{"compound": "NbFe4Co", "space_group": "F-43m", "method": "DFT (r2SCAN)", "plasma energy [eV]": 2.83, "rms band velocity at the Fermi level [×10⁵ m/s]": 1.91, "ρ0λ product [×10⁻¹⁶ Ω m²]": 15.1, "transport spin polarization [%]": 37}
{"compound": "CuMnPt₂", "space_group": "P4/mmm", "method": "DFT (r2SCAN)", "plasma energy [eV]": 5.52, "rms band velocity at the Fermi level [×10⁵ m/s]": 6.73, "ρ0λ product [×10⁻¹⁶ Ω m²]": 11.7, "minimum plasma frequency [eV]": 5.50, "max. plasma freq. [eV]": 5.53, "resistivity × MFP along the best axis [×10⁻¹⁶ Ω m²]": 11.7}
{"compound": "Pt₂Sr₅", "space_group": "C2/c", "method": "DFT (r2SCAN)", "plasma energy [eV]": 2.06, "rms band velocity at the Fermi level [×10⁵ m/s]": 3.23, "ρ0λ product [×10⁻¹⁶ Ω m²]": 39.8, "minimum plasma frequency [eV]": 1.72, "max. plasma freq. [eV]": 2.26, "resistivity × MFP along the best axis [×10⁻¹⁶ Ω m²]": 33.9}
{"compound": "In₃MgSn₄Sr₂", "space_group": "P4̄m2", "method": "DFT (r2SCAN)", "plasma energy [eV]": 4.95, "rms band velocity at the Fermi level [×10⁵ m/s]": 10.2, "ρ0λ product [×10⁻¹⁶ Ω m²]": 22.4, "minimum plasma frequency [eV]": 1.58, "max. plasma freq. [eV]": 5.96, "resistivity × MFP along the best axis [×10⁻¹⁶ Ω m²]": 16.0}
{"compound": "Hf2TaIn", "space_group": "P4/mmm", "method": "DFT (r2SCAN)", "plasma energy [eV]": 4.31, "rms band velocity at the Fermi level [×10⁵ m/s]": 4.35, "ρ0λ product [×10⁻¹⁶ Ω m²]": 12.2, "minimum plasma frequency [eV]": 2.98, "max. plasma freq. [eV]": 4.85, "resistivity × MFP along the best axis [×10⁻¹⁶ Ω m²]": 10.0}
{"compound": "LaIr4Zn", "space_group": "P-6m2", "method": "DFT (r2SCAN)", "plasma energy [eV]": 3.42, "rms band velocity at the Fermi level [×10⁵ m/s]": 3.24, "ρ0λ product [×10⁻¹⁶ Ω m²]": 15.3, "minimum plasma frequency [eV]": 2.72, "max. plasma freq. [eV]": 3.72, "resistivity × MFP along the best axis [×10⁻¹⁶ Ω m²]": 13.3}
{"compound": "CoFe₂Si", "space_group": "Pmmm", "method": "DFT (r2SCAN)", "plasma energy [eV]": 4.56, "rms band velocity at the Fermi level [×10⁵ m/s]": 3.99, "ρ0λ product [×10⁻¹⁶ Ω m²]": 10.7, "minimum plasma frequency [eV]": 4.44, "max. plasma freq. [eV]": 4.69, "resistivity × MFP along the best axis [×10⁻¹⁶ Ω m²]": 9.75}
{"compound": "La₃Pd₂Zn₄", "space_group": "C2/m", "method": "DFT (r2SCAN)", "plasma energy [eV]": 3.75, "rms band velocity at the Fermi level [×10⁵ m/s]": 4.29, "ρ0λ product [×10⁻¹⁶ Ω m²]": 16.8, "minimum plasma frequency [eV]": 3.25, "max. plasma freq. [eV]": 4.00, "resistivity × MFP along the best axis [×10⁻¹⁶ Ω m²]": 15.3}